Simulation summary

Calculations on ZnTe (+1.6% isotropic strain within the (001) plane) with revPBE yield a strain energy of 2.714 meV atom⁻¹ and a direction-averaged in-plane stress σ_ip (positive for tension) of 0.884 GPa. Calculations on RbN3 (No. 123) (+3% isotropic strain within the (100) plane) with r2SCAN yield a strain energy of 5.383 meV atom⁻¹ and a direction-averaged in-plane stress σ_ip (positive for tension) of 1.629 GPa.